Simulation summary

formula; symmetry; system; method; result
KTaO₃ (110)/InP (110) interface; -; -; r2SCAN+rVV10 with HSE06 band edges; "ΔE_v (KTaO₃ relative to InP) -3.46 eV; ΔE_c (KTaO₃ relative to InP) -1.41 eV"
Os₄ZnAl₆Ge; P2, No. 3; -; r²SCAN; r2SCAN-calculated ε_inf 19.34
BaLaZn2Si2; P-3m1; +2% biaxial strain in the (0001) plane, other dimensions held; SevenNet-l3i5 (machine-learned potential); lowest optical phonon frequency at Γ (imaginary shown as negative) 51.08 cm-1
SrCu₂O₄; I4₁/a, No. 88; -; r²SCAN; "mean Sr on-site force constant 126 N/m; mean Cu on-site force constant 394 N/m; mean O on-site force constant 216 N/m"
Nb₂RhIr₃; Cmmm, No. 65; -; r²SCAN; "reflectance at 450 nm 63 %; reflectance at 550 nm 61 %; reflectance at 633 nm 61 %; reflectance at 650 nm 61 %"
Mg4AgIn2; Cmmm; -; r²SCAN; atomic volume 23 A^3/atom
B20 PtAl; P2₁3, No. 198; Ga_Pt, substituted fraction x = 1/16; SevenNet-0 (machine-learned potential); substitution energy E_sub 1.9 eV
HfScB4; P6/mmm; 2 + 2 superlattice; r²SCAN; electron-phonon resistivity at 300 K 12 μΩ cm